IrZn13 in C2/m | r²SCAN | avg. Bader vol. (Ir) 19.6 Å3 | avg. Bader vol. (Zn) 13.9 Å3
Ca$_{3}$P$_{6}$O$_{6}$N$_{8}$ in P$\bar{3}$ | r²SCAN | formation energy per atom -1.72 eV per atom